First-principles data

Compound; Space group; Method; Remark; Result
chalcopyrite lithium gallium telluride; -; r2SCAN with spin–orbit coupling; -; ni at 900 K 1.5e+15 cm⁻³
Ag2BeSnSe4; I-4; r2SCAN with spin–orbit coupling; The undoped crystal's own electrons and holes change the coefficient by 10 μV/K or more up to 10¹⁸ per cm³ at 900 K, and the second set's often at heavier doping and lower temperature too. Those values hang on the gap, and on giving electrons and holes the same relaxation time. r2SCAN usually makes a gap too narrow. HSE06 gives these bands a gap of 1.39 eV; "ni at 600 K 6.1e+15 cm⁻³; ni at 900 K 2.4e+17 cm⁻³"
ordered In0.875Al0.125Sb; F-43m; r2SCAN with spin–orbit coupling; The undoped crystal's own electrons and holes change the coefficient by 10 μV/K or more up to 10¹⁸ per cm³ at 300 K, up to 10¹⁹ at 600 K and up to 10¹⁹ at 900 K, and the second set's often at heavier doping and lower temperature too. Those values, of which some even have their sign reversed, hang on the gap, and on giving electrons and holes the same relaxation time. r2SCAN usually makes a gap too narrow. HSE06 gives these bands a gap of 0.38 eV; "ni at 300 K 5.6e+16 cm⁻³; ni at 600 K 6.2e+17 cm⁻³; ni at 900 K 2.4e+18 cm⁻³"
NbRhSn; F-43m; r2SCAN with spin–orbit coupling; The undoped crystal's own electrons and holes change the coefficient by 10 μV/K or more up to 10¹⁹ per cm³ at 900 K, and the second set's often at heavier doping and lower temperature too. Those values hang on the gap, and on giving electrons and holes the same relaxation time. HSE06 gives these bands a gap of 1.28 eV; "ni at 600 K 2.4e+16 cm⁻³; ni at 900 K 9.9e+17 cm⁻³"
As2Se2S; R3m; r2SCAN with spin–orbit coupling; The undoped crystal's own electrons and holes change the coefficient by 10 μV/K or more up to 10¹⁸ per cm³ at 600 K and up to 10¹⁹ at 900 K, and the second set's often at heavier doping and lower temperature too. Those values hang on the gap, and on giving electrons and holes the same relaxation time. r2SCAN usually makes a gap too narrow. HSE06 gives these bands a gap of 0.97 eV; "ni at 600 K 9.6e+16 cm⁻³; ni at 900 K 2.3e+18 cm⁻³"
LiSi2B; P42/nmc; HSE06 with spin–orbit coupling; -; ni at 900 K 4.9e+15 cm⁻³
NiPt2Se6; C2/m; HSE06 with spin–orbit coupling; -; "ni at 300 K 3.2e+18 cm⁻³; ni at 600 K 3.3e+19 cm⁻³; ni at 900 K 9.3e+19 cm⁻³"
Ca2AgScTe4; P2/m; HSE06 with spin–orbit coupling; -; "ni at 600 K 2.8e+16 cm⁻³; ni at 900 K 7.1e+17 cm⁻³"